Computed values

CaVBr5Cl (space group P1) by rVV10 → lowest optical phonon at the zone centre (negative if imaginary) 22.06 cm⁻¹